DFT results

Compound	Space group	Theory	Real part of the dielectric function at 633 nm	ε″(633 nm)
Ni3B	P21/m, monoclinic	r²SCAN	-9.2	16
BaPdPtAl2	P4/nmm, tetragonal	r²SCAN	-9.5	13
YCoGa3Ge	I4mm, tetragonal	r²SCAN	5.6	28
Y2VRu3	P63/mmc, hexagonal	r²SCAN	-1.9	32
MoNiGa	Imma, orthorhombic	r²SCAN	-0.30	29
Ba2Sr3Al5Ge	P-6m2, hexagonal	r²SCAN	1.9	20
Ba2ZrIrO6	Fm-3m, cubic	r²SCAN	4.8	0.06
Y3Cu2Zn	P-3m1, trigonal	r²SCAN	-1.5	9.9
Mg2PdGa	P63/mmc, hexagonal	r²SCAN	-3.2	20
Hf2Rh4Pd2B	I4/mmm, tetragonal	r²SCAN	14	30
La3Rh2In3Ge	P-62m, hexagonal	r²SCAN	6.9	26
La8Ag2Zn	C2/m	r²SCAN	-13	22
GaTi8N4	I4/m, tetragonal	r²SCAN	2.2	19
Zr2Ru	Cmcm, orthorhombic	r²SCAN	0.16	29
CaTiIr2	P4/mmm, tetragonal	r²SCAN	5.1	16
BaInBi4	F-43m, cubic	r2SCAN+rVV10	-7.3	17